With GGA-PBE, we obtain for RbGd2F7 (C2/m) a volume of the unit cell (40 atoms) of 625.6 Å³.
With HISS, we obtain for NbRh (No. 10) a volume of the unit cell (6 atoms) of 92.63 Å³.
With r2SCAN+rVV10, we obtain for Ho₂PmRb₃Se₆ (No. 12) a volume of the unit cell of 728.9 Å³ and a number of atoms in the cell of 24.
With DFT-LDA, we obtain for VFeCoNi (Pmmm) a volume of the unit cell of 41.43 Å³, a number of atoms in the cell of 4 and a volume per atom of 10.36 Å³.
Calculations on Hf₃O₈Ti (No. 115) with GGA-PBE yield a volume of the unit cell of 133.2 Å³ and a number of formula units Z of 1.
With r²SCAN, we obtain for BiLiS₂ (No. 166) a volume of the unit cell (hexagonal axes, Z = 3) of 258.5 Å³.
Calculations on ordered Ge₀.₂₅Si₀.₇₅ (No. 42) with r²SCAN yield a volume of the unit cell (16 atoms) of 349.7 Å³.
Calculations on BaCaO2 (R-3m) with r²SCAN yield a volume of the unit cell (hexagonal axes) of 207.6 Å³ and a number of atoms in the cell of 12.
With r²SCAN, we obtain for Mn3ZnC (Pm-3m) a volume of the unit cell (Z = 1) of 62.42 Å³ and a volume per atom of 12.48 Å³.
Calculations on C₈Hf₆TaW (No. 139) with PET-OMAD-S (machine-learned potential) yield a volume of the unit cell of 375.9 Å³ and a number of atoms in the cell of 32.
With r²SCAN, we obtain for WZn₂Zr₅ (No. 139) a volume of the unit cell (16 atoms) of 312.3 Å³.
With r2SCAN+rVV10, we obtain for Co₃H₃O₁₂Te₂ (No. 1) a volume of the unit cell (20 atoms) of 188.6 Å³.
Calculations on C₂MoZr (No. 187) with PET-OMat-S (machine-learned potential) yield a volume of the unit cell (Z = 1) of 45.59 Å³.
Calculations on NiPdTe (No. 62) with r2SCAN+rVV10 yield a volume of the unit cell (Z = 4) of 196.7 Å³.
Calculations on GaGeSnY₂ (No. 8) with r²SCAN yield a volume of the unit cell of 235.5 Å³, a number of atoms in the cell of 10 and a volume per atom of 23.55 Å³.
Calculations on 2H-CuGaO₂ with GGA-PBE yield a volume of the unit cell (Z = 2) of 91.47 Å³.
Calculations on AlCu₃ (No. 123) with EAM (force field) yield a volume of the unit cell of 53.04 Å³ and a number of formula units Z of 1.
With r²SCAN, we obtain for CPb₂Ti₂ (No. 194) a volume of the unit cell of 189.0 Å³ and a number of atoms in the cell of 10.
Calculations on Ba₂Si₂Zr (No. 72) with r2SCAN+rVV10 yield a volume of the unit cell (Z = 4) of 677.4 Å³.
With DFT-LDA, we obtain for GeMgZn (No. 194) a volume of the unit cell (6 atoms) of 105.5 Å³.
Calculations on F₆PdRb (No. 166) with SevenNet-l3i5 (machine-learned potential) yield a volume of the unit cell (hexagonal axes) of 397.7 Å³ and a number of formula units Z of 3.
With DFT-LDA, we obtain for AsBrCoZn (No. 160) a volume of the unit cell (hexagonal axes) of 230.4 Å³, a number of atoms in the cell of 12 and a volume per atom of 19.20 Å³.
With PET-OMat-S (machine-learned potential), we obtain for C₄Ge₄Si₇Sn (No. 156) a volume of the unit cell of 261.8 Å³ and a number of formula units Z of 1.
Calculations on BeS₃TeZn₃ (No. 156) with PET-MAD-S 1.6 (machine-learned potential) yield a volume of the unit cell (Z = 1) of 163.0 Å³ and a volume per atom of 20.37 Å³.
Calculations on CdN₂W (No. 194) with GGA-PBEsol yield a volume of the unit cell of 90.46 Å³ and a number of atoms in the cell of 8.
Calculations on NiSO₄·H₂O (No. 15) with r2SCAN+U yield a volume of the unit cell (Z = 4) of 343.8 Å³.
With HSE06+D3(BJ), we obtain for LiS₂Sb (No. 62) a volume of the unit cell of 327.9 Å³ and a number of formula units Z of 4.
Calculations on CO₄Si (No. 5) with SevenNet-l3i5 (machine-learned potential) yield a volume of the unit cell of 336.8 Å³, a number of formula units Z of 4 and a volume per atom of 14.03 Å³.
Calculations on ZrTaTi2Si4 (Pmmm) with PET-OMat-S (machine-learned potential) yield a volume of the unit cell (Z = 1) of 127.2 Å³.
With r²SCAN, we obtain for Cl₄CsKPd (No. 47) a volume of the unit cell of 233.9 Å³ and a number of formula units Z of 1.
With optB86b-vdW, we obtain for Ta₂W₃Zr (No. 123) a volume of the unit cell (6 atoms) of 104.0 Å³.
With r2SCANh, we obtain for As₁₅BiGa₁₆ (No. 156) a volume of the unit cell (Z = 1) of 739.2 Å³.